DFT results

## Sr4Al6MoO16 in I-4m2
MPB, on r2SCAN with the gap of HSE06 results
min. pitch of two adjacent waveguides operating at 532 nm: 1898 nm